According to HSE06, a vacancy on the aluminum sublattice (VAl) in AgCd2AlTe4 [I-42m] has a (3+/2+) CTL above the VBM of 0.02 eV, a (3+/2+) CTL below the CBM of 1.81 eV, a (0/2−) CTL above the VBM of 0.91 eV, a (0/2−) CTL below the CBM of 0.92 eV, a (2−/3−) CTL above the VBM of 1.23 eV and a (2−/3−) CTL below the CBM of 0.60 eV.
At the r2SCAN with HSE06 band edges level, a vacancy on the strontium sublattice (VSr) in SrMgGe [Pnma] shows a (0/−) CTL above the VBM of 0.01 eV, a (0/−) CTL below the CBM of 0.38 eV, a (−/2−) CTL above the VBM of 0.03 eV and a (−/2−) CTL below the CBM of 0.36 eV.
According to r2SCAN with HSE06 band edges, Cu vacancy in Cu2CdSiSe3S [Cm] has a (0/−) CTL above the VBM of 0.08 eV and a (0/−) CTL below the CBM of 1.60 eV.
According to HSE06, a vacancy on the aluminum sublattice (VAl) in Zn2AlO2N [Cmc21] has a (+/−) CTL above the VBM of 1.88 eV, a (+/−) CTL below the CBM of 1.43 eV and a (−/2−) CTL above the VBM of 3.11 eV.
At the r2SCAN with HSE06 band edges level, the copper self-interstitial (Cu_i) in Cu2TiSe3 [C2/m] shows a (+/0) CTL above the VBM of 0.74 eV and a (+/0) CTL below the CBM of 0.10 eV.
At the HSE06 level, interstitial O in Cu2MgO4 [I41/a] shows a (2+/+) CTL above the VBM of 0.07 eV, a (2+/+) CTL below the CBM of 2.05 eV, a (+/0) CTL above the VBM of 0.75 eV and a (+/0) CTL below the CBM of 1.37 eV.
At the DD-RSH-CAM level, a vacancy on the phosphorus sublattice (VP) in ordered Ga0.25Al0.75P [P-43m] (remark: further charges may be stable) shows a (3+/+) CTL above the VBM of 0.54 eV, a (3+/+) CTL below the CBM of 1.93 eV, a (+/−) CTL above the VBM of 1.70 eV and a (+/−) CTL below the CBM of 0.78 eV.
According to r2SCAN with HSE06 band edges, a cobalt-on-titanium substitution (CoTi) in macedonite (PbTiO3) has a (+/0) CTL above the VBM of 0.01 eV, a (+/0) CTL below the CBM of 3.05 eV, a (0/−) CTL above the VBM of 0.35 eV, a (0/−) CTL below the CBM of 2.71 eV, a (−/2−) CTL above the VBM of 1.64 eV and a (−/2−) CTL below the CBM of 1.42 eV.
According to HSE06, a boron-on-nitrogen substitution (BN) in AlN has a (−/2−) CTL above the VBM of 3.64 eV and a (−/2−) CTL below the CBM of 1.96 eV.
At the DD-RSH-CAM level, a vacancy on the oxygen sublattice (VO) in Li3NbO4 [P2/c] (at (x, y, z) = (0.26, 0.14, 0.02), Wyckoff 4g) shows a (2+/+) CTL above the VBM of 4.81 eV and a (2+/+) CTL below the CBM of 2.23 eV.
According to r2SCAN+rVV10 with HSE06 band edges, a potassium-on-barium substitution (KBa) in laurionite-type Ba(OH)I (remark: further charges may be stable) has a (0/−) CTL above the VBM of 1.17 eV and a (0/−) CTL below the CBM of 4.11 eV.
At the HSE06 level, a titanium-on-hafnium substitution next to a lanthanum-on-zirconium substitution (TiHf–LaZr) in ordered Hf0.5Zr0.5O2 [Pc] (long-range-ordered alloy) (remark: the host may rearrange around La_Zr–Ti_Hf(+1)) shows a (+/0) CTL above the VBM of 0.61 eV and a (+/0) CTL below the CBM of 4.98 eV.
According to r2SCAN with HSE06 band edges, F vacancy in SmOF [R-3m] (remark: further charges may be stable; 4f levels left out) has a (+/0) CTL above the VBM of 4.71 eV, a (+/0) CTL below the CBM of 1.53 eV, a (0/−) CTL above the VBM of 5.45 eV and a (0/−) CTL below the CBM of 0.79 eV.
At the r2SCAN+rVV10 with HSE06 band edges level, a selenium-on-chlorine substitution (SeCl) in AcCl3 [P63/m] (remark: further charges may be stable) shows a (3+/2+) CTL above the VBM of 1.07 eV, a (3+/2+) CTL below the CBM of 5.30 eV, a (2+/+) CTL above the VBM of 1.49 eV, a (2+/+) CTL below the CBM of 4.88 eV, a (+/0) CTL above the VBM of 1.88 eV and a (+/0) CTL below the CBM of 4.49 eV.
At the r2SCAN with HSE06 band edges level, In on Cd's site in CdSiAsP [Cc] shows a (+/0) CTL above the VBM of 1.79 eV and a (+/0) CTL below the CBM of 0.03 eV.
At the r2SCAN level, interstitial hydrogen next to a molybdenum-on-tungsten substitution (H_i–Mo_W) in 2H-WSe2 shows a (+/0) CTL above the VBM of 0.81 eV.
According to HSE06, a nitrogen-on-oxygen substitution (NO) in GaAlO3 [R32] (crystallographic site 9e, x/a = 0.71, y/b = 0, z/c = 0.5) (remark: further charges may be stable) has a (3+/+) CTL above the VBM of 1.27 eV, a (3+/+) CTL below the CBM of 4.77 eV, a (+/0) CTL above the VBM of 1.49 eV, a (+/0) CTL below the CBM of 4.54 eV, a (0/−) CTL above the VBM of 2.44 eV and a (0/−) CTL below the CBM of 3.59 eV.
According to r2SCAN with HSE06 band edges, the lanthanum self-interstitial (La_i) in rhombohedral LaAlO3 has a (3+/2+) CTL above the VBM of 3.97 eV, a (3+/2+) CTL below the CBM of 1.34 eV, a (2+/0) CTL above the VBM of 4.83 eV and a (2+/0) CTL below the CBM of 0.48 eV.
At the r2SCAN level, a silicon-on-aluminum substitution next to a chlorine-on-oxygen substitution (SiAl–ClO) in sapphire (Al2O3) (remark: Cl_O–Si_Al(-2) has rearranged away from the named sites; the host may rearrange around Cl_O–Si_Al(-2)) shows a (−/2−) CTL above the VBM of 6.92 eV.
According to r2SCAN with HSE06 band edges, a lanthanum-on-strontium substitution (LaSr) in cubic double perovskite Sr2AlNbO6 (remark: further charges may be stable) has a (+/0) CTL above the VBM of 3.95 eV and a (+/0) CTL below the CBM of 0.56 eV.
At the r2SCAN+rVV10 with HSE06 band edges level, a vacancy on the hydrogen sublattice (VH) in C6H7N3O3 [P212121] (position 4a, x/a = 0.05, y/b = 0.38, z/c = 0.37) shows a (+/0) CTL above the VBM of 1.46 eV, a (+/0) CTL below the CBM of 3.75 eV, a (0/−) CTL above the VBM of 3.00 eV and a (0/−) CTL below the CBM of 2.22 eV.
According to DD-RSH-CAM, an indium-on-cadmium substitution (InCd) in Cd3BeTe4 [P-43m] (remark: further charges may be stable) has a (+/−) CTL above the VBM of 2.09 eV and a (+/−) CTL below the CBM of 0.36 eV.
At the HSE06 level, a zinc-on-tin substitution next to a zinc-on-tin substitution (ZnSn–ZnSn) in rutile SnO2 (remark: the host may rearrange around Zn_Sn–Zn_Sn(0); the host may rearrange around Zn_Sn–Zn_Sn(-1)) shows a (0/−) CTL above the VBM of 1.27 eV and a (0/−) CTL below the CBM of 1.57 eV.
At the HSE06 level, La on Ca's site in CaSc2O4 [Fd-3m] (remark: further charges may be stable) shows a (+/0) CTL above the VBM of 5.52 eV and a (+/0) CTL below the CBM of 0.05 eV.
According to HSE06, a terbium-on-zirconium substitution (TbZr) in tetragonal ZrO2 (remark: 4f levels left out) has a (+/−) CTL above the VBM of 1.24 eV and a (+/−) CTL below the CBM of 4.48 eV.
According to r2SCAN with HSE06 band edges, an aluminum-on-tin substitution (AlSn) in TiSn9O20 [C2/m] (2c site (0, 0, 0.5)) (remark: further charges may be stable) has a (0/−) CTL above the VBM of 0.90 eV and a (0/−) CTL below the CBM of 2.37 eV.
At the HSE06 level, a tungsten-on-tantalum substitution (WTa) in Sr2CoTaO6 [Fm-3m] (remark: further charges may be stable) shows a (+/0) CTL above the VBM of 2.68 eV and a (+/0) CTL below the CBM of 1.30 eV.
According to r2SCAN with HSE06 band edges, a carbon-on-hafnium substitution (CHf) in o-HfO2 [Pca21] (remark: further charges may be stable) has a (2−/3−) CTL above the VBM of 4.76 eV, a (2−/3−) CTL below the CBM of 1.33 eV, a (3−/4−) CTL above the VBM of 5.19 eV and a (3−/4−) CTL below the CBM of 0.90 eV.
At the r2SCAN with HSE06 band edges level, Li on Zn's site in Mg2ZnO3 [P-3m1] (remark: further charges may be stable) shows a (0/−) CTL above the VBM of 0.83 eV and a (0/−) CTL below the CBM of 4.14 eV.
At the r2SCAN with HSE06 band edges level, a lithium-on-cadmium substitution (LiCd) in chalcopyrite CdSiAs2 shows a (0/−) CTL above the VBM of 0.02 eV and a (0/−) CTL below the CBM of 1.41 eV.
According to r2SCAN with HSE06 band edges, a nitrogen-on-oxygen substitution (NO) in CsLiSO4 [Pnma] (4c site (0.27, 0.25, 0.73)) (remark: The perfect crystal gains by a distortion that a defect or a carrier set off in another calculation, so it is probably unstable at 0 K, and these numbers are for the undistorted form) has a (+/0) CTL above the VBM of 1.33 eV, a (+/0) CTL below the CBM of 5.80 eV, a (0/−) CTL above the VBM of 3.30 eV and a (0/−) CTL below the CBM of 3.83 eV.
According to HSE06, a carbon-on-oxygen substitution (CO) in BaMo4O8(PO4)2 [I-42m] (8i position, fractional coordinates 0.13, 0.13, 0.59) (remark: further charges may be stable) has a (0/−) CTL above the VBM of 2.22 eV, a (0/−) CTL below the CBM of 0.99 eV, a (−/2−) CTL above the VBM of 3.11 eV and a (−/2−) CTL below the CBM of 0.10 eV.